Simulation summary

- BaAuGa2Sn [I4mm]: DFT (r2SCAN) σ_abs/V for a small spherical nanoparticle in water at λ = 400–700 nm 15 μm²/μm³, σ_abs/V for a small spherical nanoparticle in water at λ = 700–1350 nm 5.8 μm²/μm³
- orthorhombic Cd3Mg2Se2Te3 [#44], at 8 GPa: DFT (PBEsol) lowest optical phonon frequency at Γ (imaginary shown as negative) -26.13 cm⁻¹, ⟨ε_∞⟩ 6.950, mean long-wavelength refractive index 2.636
- HgCd3Te4 [P-43m], Hg vacancy: r2SCAN+rVV10 with HSE06 band edges (remark: further charges may be stable) transition level ε(-1/+2) measured from the VBM 0.04 eV, transition level ε(-1/+2) measured down from the CBM 1.08 eV, transition level ε(-2/-1) measured from the VBM 0.34 eV, transition level ε(-2/-1) measured down from the CBM 0.78 eV
- 2H-MnBaO3 [#194]: r2SCAN+U E_hull 0.0 meV atom⁻¹, density 5.83 g/cm³; vs experimental value: MnBaO3 (β, hexagonal, P63/mmc): density = 6.11 g/cm³ (X-ray density)